Calculated properties

Zr₃Sn (space group No. 63); r²SCAN; E_form -0.40 eV atom⁻¹
Sc8CS4 (space group R-3m); HSE; E_form -1.43 eV atom⁻¹
Ac₂ZnPtO₆ (space group No. 14); r²SCAN; E_form -2.45 eV atom⁻¹
TaNb₂Mn₃ (space group No. 139); BEEF-vdW; E_form -0.20 eV atom⁻¹
Ba3TcO6 (space group C2/m); r²SCAN; E_form -2.51 eV atom⁻¹
Sr₃Fe₂O₄Cl₂ (space group No. 139); r²SCAN+U; E_form -2.47 eV atom⁻¹
Sc3Hf6Ti3AsTe23 (space group P3); r²SCAN; E_form -0.96 eV atom⁻¹
In₂SnO₅ (space group No. 60); r²SCAN+rVV10; E_form -1.80 eV atom⁻¹
CsPbPS₄ (space group No. 62); r²SCAN+rVV10; E_form -0.86 eV atom⁻¹
IrCo₂PdGa₄ (space group No. 12), C2/m ordering; r²SCAN; E_form -0.33 eV atom⁻¹
La₂ScInN (space group No. 123); r²SCAN; E_form -1.05 eV atom⁻¹
K2FeGe3Se8 (space group P21); MS2; E_form -0.59 eV atom⁻¹